AgZn (Cmmm, #65); r²SCAN; unscreened Drude plasma frequency ħω_p 9.26 eV; smallest eigenvalue of the unscreened plasma frequency tensor 8.98 eV; first (lowest) plasmon energy 10.20 eV; plasmonic figure of merit −ε′/ε″ at 633 nm 1.4; solar absorptance of an opaque sample 18 %; light transmittance τv of a 10 nm layer 33 %
La2ScMg (P4/mmm); r²SCAN; unscreened Drude plasma frequency ħω_p 3.53 eV; first (lowest) plasmon energy 10.59 eV; plasmonic figure of merit −ε′/ε″ at 633 nm 0.52; solar absorptance of an opaque sample 37 %; light transmittance τv of a 10 nm layer 27 %; width of the hyperbolic region 0.00 eV
Sc4MgRh2Zn (R-3m); r²SCAN; unscreened Drude plasma frequency ħω_p 3.84 eV; smallest eigenvalue of the unscreened plasma frequency tensor 3.65 eV; first (lowest) plasmon energy 13.14 eV; solar absorptance of an opaque sample 46 %; light transmittance τv of a 10 nm layer 42 %; width of the hyperbolic region 0.00 eV
Lu4AsS3 (I4/mmm, #139); r²SCAN; unscreened Drude plasma frequency ħω_p 6.12 eV; smallest eigenvalue of the unscreened plasma frequency tensor 5.79 eV; first (lowest) plasmon energy 2.35 eV; transparency window width above the plasmon energy 0.00 eV; plasmonic figure of merit −ε′/ε″ at 633 nm 2.4; solar absorptance of an opaque sample 33 %
V3Ru3Pt2 (Pmmm, #47); r²SCAN; unscreened Drude plasma frequency ħω_p 4.93 eV; smallest eigenvalue of the unscreened plasma frequency tensor 4.18 eV; first (lowest) plasmon energy 12.30 eV; solar absorptance of an opaque sample 33 %; light transmittance τv of a 10 nm layer 9 %; width of the hyperbolic region 0.00 eV
Fe15Ir (Pm-3m); r²SCAN; unscreened Drude plasma frequency ħω_p 5.22 eV; plasmonic figure of merit −ε′/ε″ at 633 nm 0.07; solar absorptance of an opaque sample 39 %; light transmittance τv of a 10 nm layer 24 %; average interband ε₂ between 800 and 2500 nm 27
AgAu3Ga2 (C2/c, #15); r²SCAN; unscreened Drude plasma frequency ħω_p 5.83 eV; smallest eigenvalue of the unscreened plasma frequency tensor 4.84 eV; plasmonic figure of merit −ε′/ε″ at 633 nm 0.74; solar absorptance of an opaque sample 26 %; light transmittance τv of a 10 nm layer 19 %; width of the hyperbolic region 0.00 eV
Ba2Pd2Ga (Fdd2, #43); r²SCAN; unscreened Drude plasma frequency ħω_p 2.30 eV; smallest eigenvalue of the unscreened plasma frequency tensor 1.94 eV; first (lowest) plasmon energy 9.00 eV; plasmonic figure of merit −ε′/ε″ at 633 nm 0.41; solar absorptance of an opaque sample 46 %; light transmittance τv of a 10 nm layer 40 %
La3Mg2Pt3In (Amm2, #38); r²SCAN; unscreened Drude plasma frequency ħω_p 3.24 eV; smallest eigenvalue of the unscreened plasma frequency tensor 2.41 eV; first (lowest) plasmon energy 11.96 eV; plasmonic figure of merit −ε′/ε″ at 633 nm 0.25; solar absorptance of an opaque sample 42 %; light transmittance τv of a 10 nm layer 31 %
SrPd4Sn12 (Im-3, #204); r²SCAN; unscreened Drude plasma frequency ħω_p 3.22 eV; first (lowest) plasmon energy 13.13 eV; plasmonic figure of merit −ε′/ε″ at 633 nm 0.28; solar absorptance of an opaque sample 30 %; light transmittance τv of a 10 nm layer 17 %; average interband ε₂ between 800 and 2500 nm 66
Zr2TiZn5 (I4/mmm, #139); r²SCAN; unscreened Drude plasma frequency ħω_p 3.21 eV; smallest eigenvalue of the unscreened plasma frequency tensor 1.97 eV; first (lowest) plasmon energy 15.09 eV; plasmonic figure of merit −ε′/ε″ at 633 nm 0.06; solar absorptance of an opaque sample 44 %; light transmittance τv of a 10 nm layer 23 %
Sc6Ru5Rh (Immm, #71); r²SCAN; unscreened Drude plasma frequency ħω_p 6.41 eV; smallest eigenvalue of the unscreened plasma frequency tensor 6.03 eV; first (lowest) plasmon energy 11.05 eV; solar absorptance of an opaque sample 40 %; light transmittance τv of a 10 nm layer 36 %; width of the hyperbolic region 0.00 eV